[r²SCAN] Sr(BF₄)₂ (strontium tetrafluoroborate) [C2/m]: number of 2p electrons per boron atom in filled states = 0.8, normalized first moment of the occupied B 2p projected density of states about the VBM = -4.16 eV, number of 2p electrons per fluorine atom in filled states = 5.6, normalized first moment of the occupied F 2p projected density of states about the VBM = -1.91 eV
[r²SCAN] ZrNbCu2Si4 [P4mm]: number of 4d electrons per zirconium atom in filled states = 3.4, Zr 4d-band center vs. EF (occupied states) = -2.46 eV, number of 4d electrons per niobium atom in filled states = 4.6, Nb 4d-band center vs. EF (occupied states) = -2.85 eV, number of 3d electrons per copper atom in filled states = 9.7, Cu 3d-band center vs. EF (occupied states) = -3.86 eV
[r²SCAN] Cs₂OsO₂F₄ [I4/mmm]: number of 5p electrons per cesium atom in filled states = 6.0, normalized first moment of the occupied Cs 5p projected density of states about the VBM = -7.02 eV, number of 5d electrons per osmium atom in filled states = 5.1, normalized first moment of the occupied Os 5d projected density of states about the VBM = -4.73 eV, number of 2p electrons per oxygen atom in filled states = 4.7, normalized first moment of the occupied O 2p projected density of states about the VBM = -3.44 eV
[r²SCAN] YPdSn₂ [P4/nmm]: number of 5p electrons per tin atom in filled states = 2.8, Sn 5p-band center vs. EF (occupied states) = -3.16 eV
[r2SCAN+U+rVV10] Cs₃Cu₂MnCl₈ [P2₁/m]: number of 3p electrons per chlorine atom in filled states = 5.7, Cl 3p-band center vs. EF (occupied states) = -3.08 eV
[r²SCAN] natisite-type Li₂TiGeO₅: number of 3d electrons per titanium atom in filled states = 2.0, normalized first moment of the occupied Ti 3d projected density of states about the VBM = -2.63 eV, number of 4s electrons per germanium atom in filled states = 0.5, normalized first moment of the occupied Ge 4s projected density of states about the VBM = -6.80 eV, number of 4p electrons per germanium atom in filled states = 1.0, normalized first moment of the occupied Ge 4p projected density of states about the VBM = -3.99 eV
[r²SCAN] CuSbOS [Pbcm]: number of 3d electrons per copper atom in filled states = 9.7, normalized first moment of the occupied Cu 3d projected density of states about the VBM = -2.36 eV, number of 5s electrons per antimony atom in filled states = 1.7, normalized first moment of the occupied Sb 5s projected density of states about the VBM = -8.42 eV, number of 5p electrons per antimony atom in filled states = 1.6, normalized first moment of the occupied Sb 5p projected density of states about the VBM = -5.40 eV
[r²SCAN] Ca₂Rh₅AgSi₂ [P4/mbm]: number of 4d electrons per rhodium atom in filled states = 8.6, Rh 4d-band center vs. EF (occupied states) = -2.34 eV, number of 4d electrons per silver atom in filled states = 9.8, Ag 4d-band center vs. EF (occupied states) = -4.30 eV, number of 3p electrons per silicon atom in filled states = 2.7, Si 3p-band center vs. EF (occupied states) = -4.15 eV
[r²SCAN] Sr₃Ga₂O₅Cl₂ [P2₁2₁2₁]: number of 4s electrons per gallium atom in filled states = 0.5, normalized first moment of the occupied Ga 4s projected density of states about the VBM = -4.99 eV, number of 4p electrons per gallium atom in filled states = 0.9, normalized first moment of the occupied Ga 4p projected density of states about the VBM = -2.68 eV, number of 2p electrons per oxygen atom in filled states = 5.1, normalized first moment of the occupied O 2p projected density of states about the VBM = -1.26 eV
[r²SCAN] Ag₃Ga₂Sn [Cmcm]: number of 5s electrons per tin atom in filled states = 1.6, Sn 5s-band center vs. EF (occupied states) = -6.95 eV, number of 5p electrons per tin atom in filled states = 2.6, Sn 5p-band center vs. EF (occupied states) = -3.21 eV
[r²SCAN] La₃Cu₂Al₄ [C2/m]: number of 3p electrons per aluminum atom in filled states = 2.2, Al 3p-band center vs. EF (occupied states) = -1.99 eV
[r²SCAN] Hf₃FeAl₃Si₂ [P6̄2m]: number of 5d electrons per hafnium atom in filled states = 3.2, Hf 5d-band center vs. EF (occupied states) = -2.94 eV, number of 3d electrons per iron atom in filled states = 7.1, Fe 3d-band center vs. EF (occupied states) = -1.92 eV, number of 3p electrons per aluminum atom in filled states = 2.3, Al 3p-band center vs. EF (occupied states) = -4.28 eV
[r2SCAN+rVV10] C₁₈H₁₇BrO₂S [P1̄]: number of 3p electrons per sulfur atom in filled states = 2.7, normalized first moment of the occupied S 3p projected density of states about the VBM = -4.86 eV, number of 4p electrons per bromine atom in filled states = 5.0, normalized first moment of the occupied Br 4p projected density of states about the VBM = -2.45 eV
[r²SCAN] Ba2InF7 [P21/c]: number of 2p electrons per fluorine atom in filled states = 5.7, normalized first moment of the occupied F 2p projected density of states about the VBM = -1.04 eV
[r²SCAN] LaRhAg [Cmcm]: number of 5d electrons per lanthanum atom in filled states = 2.2, La 5d-band center vs. EF (occupied states) = -2.31 eV, number of 4f electrons per lanthanum atom in filled states = 0.2, La 4f-band center vs. EF (occupied states) = -1.83 eV, number of 4d electrons per rhodium atom in filled states = 8.4, Rh 4d-band center vs. EF (occupied states) = -2.19 eV
[r²SCAN] Ba2MgPt2 [Immm]: number of 5p electrons per barium atom in filled states = 6.0, Ba 5p-band center vs. EF (occupied states) = -13.98 eV, number of 5d electrons per platinum atom in filled states = 9.4, Pt 5d-band center vs. EF (occupied states) = -2.98 eV
[r2SCAN+rVV10] C13H15NO5S [P-1]: number of 2p electrons per carbon atom in filled states = 2.8, normalized first moment of the occupied C 2p projected density of states about the VBM = -4.98 eV, number of 1s electrons per hydrogen atom in filled states = 0.7, normalized first moment of the occupied H 1s projected density of states about the VBM = -5.21 eV, number of 2p electrons per oxygen atom in filled states = 4.5, normalized first moment of the occupied O 2p projected density of states about the VBM = -3.77 eV
[r²SCAN] ScPdCuIn [F4̄3m]: number of 5s electrons per indium atom in filled states = 1.2, In 5s-band center vs. EF (occupied states) = -6.31 eV, number of 5p electrons per indium atom in filled states = 2.7, In 5p-band center vs. EF (occupied states) = -2.89 eV
[r²SCAN] Hf₄Co₂In₄Sn [P2/m]: number of 5d electrons per hafnium atom in filled states = 3.2, Hf 5d-band center vs. EF (occupied states) = -2.47 eV, number of 3d electrons per cobalt atom in filled states = 7.8, Co 3d-band center vs. EF (occupied states) = -2.33 eV, number of 5s electrons per indium atom in filled states = 1.1, In 5s-band center vs. EF (occupied states) = -6.27 eV
[r²SCAN] TaV4Ru5 [P4/mmm]: number of 5d electrons per tantalum atom in filled states = 3.9, Ta 5d-band center vs. EF (occupied states) = -2.44 eV, number of 3d electrons per vanadium atom in filled states = 3.8, V 3d-band center vs. EF (occupied states) = -2.91 eV, number of 4d electrons per ruthenium atom in filled states = 7.3, Ru 4d-band center vs. EF (occupied states) = -3.49 eV
[r²SCAN] Zr₃NiPt₂Ga₂Al [Amm2]: number of 4d electrons per zirconium atom in filled states = 3.0, Zr 4d-band center vs. EF (occupied states) = -2.85 eV, number of 3d electrons per nickel atom in filled states = 8.8, Ni 3d-band center vs. EF (occupied states) = -2.42 eV, number of 5d electrons per platinum atom in filled states = 8.8, Pt 5d-band center vs. EF (occupied states) = -4.35 eV
[r²SCAN] Li6MgBr2Cl6 [Fm-3m]: number of 4p electrons per bromine atom in filled states = 5.7, normalized first moment of the occupied Br 4p projected density of states about the VBM = -1.07 eV, number of 3p electrons per chlorine atom in filled states = 5.8, normalized first moment of the occupied Cl 3p projected density of states about the VBM = -1.33 eV
[r²SCAN] YRhCuSi2 [I-4m2]: number of 4d electrons per yttrium atom in filled states = 2.2, Y 4d-band center vs. EF (occupied states) = -2.76 eV, number of 4d electrons per rhodium atom in filled states = 8.5, Rh 4d-band center vs. EF (occupied states) = -3.07 eV, number of 3d electrons per copper atom in filled states = 9.7, Cu 3d-band center vs. EF (occupied states) = -3.76 eV
[r²SCAN] Sc₄ZnGa [P2₁/m]: number of 4p electrons per gallium atom in filled states = 2.9, Ga 4p-band center vs. EF (occupied states) = -2.12 eV